Computed values

With MACE-MPA-0 (machine-learned potential), we obtain for Ni<sub>3</sub>In<sub>2</sub>Bi<sub>2</sub> (C2/m, monoclinic) a cell volume V (Z = 2) of 277.7 Å³ and a volume per atom of 19.84 Å³.
With TM, we obtain for Nb2VS3 (R32) a cell volume V (hexagonal axes, 18 atoms) of 264.0 Å³.
Calculations on UNi<sub>2</sub>Si<sub>2</sub> (P4/nmm, tetragonal) with DFT-PBEsol yield a cell volume V (10 atoms) of 142.6 Å³ and a volume per atom of 14.26 Å³.
Calculations on H4FeO2Br2 (C2/m) with DFT-r2SCAN yield a cell volume V (Z = 2) of 256.4 Å³.